Simulation summary

With r²SCAN+rVV10, we obtain for Br2H3I in Cmc2_1 a number of 1s electrons per hydrogen atom in filled states of 0.6, a barycentre of the filled part of the H 1s band referenced to the valence band edge E_v of -4.83 eV, a number of 5p electrons per iodine atom in filled states of 5.1, a barycentre of the filled part of the I 5p band referenced to the valence band edge E_v of -1.26 eV, a number of 4p electrons per bromine atom in filled states of 5.3 and a barycentre of the filled part of the Br 4p band referenced to the valence band edge E_v of -2.14 eV.
With r2SCAN meta-GGA, we obtain for Zr3Tc2Au in P4/mmm a mean Bader atomic volume of zirconium of 13.9 Å3, a mean Bader atomic volume of technetium of 22.2 Å3 and a mean Bader atomic volume of gold of 24.6 Å3.
With HSE06 hybrid DFT, we obtain for the (10-11) surface of Nb2NiO9Sr3 in P-3m1 (terminated by half a layer of NiO2, with SrO beneath, from the bulk band edges) a VBM depth below vacuum of 6.37 eV.
Calculations on Cl3LaN in P-1 with r²SCAN+rVV10 yield an electron effective mass m_e* (15° off the b-axis) of 2.8 m₀ and a m_e* along a of 7.0 m₀.
Calculations on TlIH6 in R-3m with HSE06 hybrid DFT yield a calculated bandgap energy of 0.00 eV.
With r2SCAN meta-GGA, we obtain for Y3AuGe3 in C2/m a real permittivity ε′ at 633 nm of 8.7 and an Im(ε) at 633 nm of 17.
With GW (G0W0 from HSE06), we obtain for AsB5N3P in Imm2 (under +2.25% shear between [001] and [100]) a calculated bandgap energy of 1.61 eV.
With DFT-LDA, we obtain for indium at the gallium position (InGa) in GaN2NiTi4 in P-6m2 (1-in-4 replacement) a density of states within about 0.4 eV of the Fermi energy of 0.652 states/eV per atom.
Calculations on NaTi2O4 in Pnma with r2SCAN meta-GGA (remark: the magnetic order is undecided) yield a maximum atomic magnetic moment μ_max of 0.36 Bohr magnetons, a saturation magnetization of 0.16 T, an absolute spin polarisation at the Fermi level of 100 % and an energy of the lowest non-ferromagnetic order relative to the ferromagnetic state of 3 meV per magnetic atom.
With r2SCAN meta-GGA, we obtain for Ge4LuZr in Amm2 a L* value of 78, an a* (CIELAB colour) of 2, a colour coordinate b* of 3 and a CIE 1976 a,b chroma of 4.
Calculations on S on Si's site in Ac3Si2S8I in C2/c (in the growth that favours it most) with r²SCAN+rVV10 with HSE06 band edges (remark: further charges may be stable) yield a defect formation energy at the valence band maximum (q = +2) of 0.16 eV, a defect formation energy at the valence band maximum (q = +1) of 1.34 eV, a defect formation energy at the valence band maximum (q = 0) of 2.62 eV, a defect formation energy at the valence band maximum (q = -1) of 4.48 eV, a defect formation energy at the valence band maximum (q = -2) of 6.43 eV and a defect formation energy at the valence band maximum (q = -3) of 9.02 eV.
Calculations on electrons in the conduction band of Ag2Ge3Li3 in Pn-3m with HSE06+SOC yield a peak τ-scaled power factor σS²/τ at 300 K of 23 ×10¹⁰ W/(m K² s), a peak τ-scaled power factor σS²/τ at 600 K of 45 ×10¹⁰ W/(m K² s) and a peak τ-scaled power factor σS²/τ at 900 K of 54 ×10¹⁰ W/(m K² s).
Calculations on LaAu2Zn2 in I4/mmm with MS2 yield a V/N of 20.2 Å3/atom.
With HSE12s, we obtain for Al3NiRu2 in P-3m1 (at 2.5 gigapascals) a calculated bandgap energy of 0.00 eV.
With r2SCAN meta-GGA, we obtain for CuH6IrNa2 in P-3m1 an energy above the ground-state hull of 38 meV/atom, an atomization energy per atom of 3.03 eV atom⁻¹, a calculated density of 4.51 g cm⁻³ and a formation energy per atom including spin-orbit coupling of -0.308 eV atom⁻¹.
Calculations on AgKLiS4Sb in I-4 with HSE06 hybrid DFT yield a calculated minimum direct energy gap of 2.46 eV and a calculated fundamental gap including spin–orbit effects of 2.36 eV.
With r2SCAN meta-GGA, we obtain for Al2Co3Si3 in P-1 an enthalpy of formation of -0.35 eV atom⁻¹.
With r2SCAN meta-GGA, we obtain for a dilute Al solute in orthorhombic NiGe in Pnma (remark: it replaces Ge) an enthalpy of solution at saturation of 0.37 eV and a ΔV of -1.2 Å³ per solute atom.
Calculations on Sr2Eu2Bi2O in I4/mmm with r²SCAN+rVV10 yield a current spin polarization of 100 %.
Calculations on Pm-3m trinickel silicide (110) on a P-3m1 lanthanum oxide (0001) substrate with r²SCAN+rVV10 with HSE06 band edges (remark: this method failed a lab check: a barrier's change between two metals on one substrate) yield a Schottky barrier to the conduction band of 1.91 eV and a Schottky barrier to the valence band of 3.36 eV.
With rev-vdW-DF2, we obtain for SnPtSe4 in C2/m (remark: doubtful: two programs disagree under rev-vdW-DF2) a calculated bandgap energy of 0.28 eV.
Calculations on the (10-12) surface of As2MgO6 in P-31m with HSE06, as a correction to r²SCAN+rVV10 yield a surface HSE06 ionization potential of 9.27 eV and a depth of the HSE06 conduction band edge below the vacuum level at the most stable surface of 3.93 eV.
With r2SCAN meta-GGA, we obtain for AuCu3Hf2 in P4mm a magnetic moment of 0.09 μB per atom.
Calculations on Ni7Sc6Zn16 in Fm-3m with r2SCAN meta-GGA yield a scandium electric field gradient (V_zz) of 3.31 ×10²¹ V/m², a scandium electric field gradient (EFG) asymmetry parameter of 0.00, an absolute value of the nuclear quadrupole coupling constant of scandium of 17.6 MHz and a highest-frequency Sc NQR line of 3.78 MHz.